Calculated properties

According to r2SCAN+rVV10, RbNa2TlI4 in P2/m, #10 has an electron density of states mass of 1.1 m_e, an effective density of conduction states at 300 K of 2.9e+19 per cm³, a distance to the next conduction band of 0.43 eV, a hole mass of 1.3 m_e, a hole density of states mass of 2.9 m_e and an effective density of valence states at 300 K of 1.3e+20 per cm³.

According to r2SCAN+U, TbFe3(BO3)4 in R32, #155 has an electron density of states mass of 20 m_e, an effective density of conduction states at 300 K of 2.3e+21 per cm³, a distance to the next conduction band of its spin of 0.00 eV, a hole mass of 3.6 m_e, a hole density of states mass of 3.6 m_e and an effective density of valence states at 300 K of 1.7e+20 per cm³.

At the r2SCAN+rVV10 level, RbK2TlBr6 in R3, #146 shows an electron density of states mass of 1.1 m_e, an effective density of conduction states at 300 K of 2.8e+19 per cm³, a distance to the next conduction band of 3.45 eV, a hole mass of 21 m_e, a hole density of states mass of 26 m_e and an effective density of valence states at 300 K of 3.3e+21 per cm³.

At the r2SCAN meta-GGA level, BeSO4 in I-4 shows an electron density of states mass of 0.59 m_e, an effective density of conduction states at 300 K of 1.2e+19 per cm³, a distance to the next conduction band of 1.21 eV, a hole mass of 9.3 m_e, a hole density of states mass of 21 m_e and an effective density of valence states at 300 K of 2.4e+21 per cm³.

At the r2SCAN+U+rVV10 level, CaCoCl4 in Cmcm, #63 shows an electron density of states mass of 15 m_e, an effective density of conduction states at 300 K of 1.5e+21 per cm³, a distance to the next conduction band of its spin of 0.00 eV, a hole mass of 5.1 m_e, a hole density of states mass of 7.6 m_e and an effective density of valence states at 300 K of 5.3e+20 per cm³.

According to r2SCAN meta-GGA, BaPd2S4 in P21/m, #11 has an electron density of states mass of 1.0 m_e, an effective density of conduction states at 300 K of 2.6e+19 per cm³, a distance to the next conduction band of 0.84 eV, a hole mass of 1.9 m_e, a hole density of states mass of 5.1 m_e and an effective density of valence states at 300 K of 2.9e+20 per cm³.

At the r2SCAN+U level, Mn5Fe(PO4)6 in P1, #1 shows an electron density of states mass of 1.6 m_e, an effective density of conduction states at 300 K of 5e+19 per cm³, a distance to the next conduction band of its spin of 0.45 eV, a distance to the conduction bottom of the other spin of 0.40 eV, a hole mass of 4.2 m_e and a hole density of states mass of 4.4 m_e.

According to r2SCAN+rVV10, FrK2Ag3Sb2 in R-3m, #166 has an electron density of states mass of 0.28 m_e, an effective density of conduction states at 300 K of 3.7e+18 per cm³, a distance to the next conduction band of 0.81 eV, a hole mass of 0.65 m_e, a hole density of states mass of 4.0 m_e and an effective density of valence states at 300 K of 2e+20 per cm³.

At the r2SCAN+rVV10 level, FrKAuSb in P21/m shows an electron density of states mass of 0.45 m_e, an effective density of conduction states at 300 K of 7.6e+18 per cm³, a distance to the next conduction band of 0.70 eV, a hole mass of 1.2 m_e, a hole density of states mass of 1.2 m_e and an effective density of valence states at 300 K of 3.4e+19 per cm³.

According to r2SCAN+rVV10, Fr2LaAgBr6 in Fm-3m, #225 has an electron density of states mass of 27 m_e, an effective density of conduction states at 300 K of 3.6e+21 per cm³, a distance to the next conduction band of 0.01 eV, a hole mass of 0.86 m_e, a hole density of states mass of 7.3 m_e and an effective density of valence states at 300 K of 4.9e+20 per cm³.

At the r2SCAN+rVV10 level, Ca2TeAt2 in P-3m1 shows an electron density of states mass of 1.4 m_e, an effective density of conduction states at 300 K of 4.3e+19 per cm³, a distance to the next conduction band of 1.37 eV, a hole mass of 0.96 m_e, a hole density of states mass of 1.4 m_e and an effective density of valence states at 300 K of 4e+19 per cm³.

At the r2SCAN+U+rVV10 level, Tl2CaMnBr6 in R-3, #148 shows an electron density of states mass of 0.75 m_e, an effective density of conduction states at 300 K of 1.6e+19 per cm³, a distance to the next conduction band of its spin of 0.23 eV, a hole mass of 2.7 m_e, a hole density of states mass of 6.3 m_e and an effective density of valence states at 300 K of 4e+20 per cm³.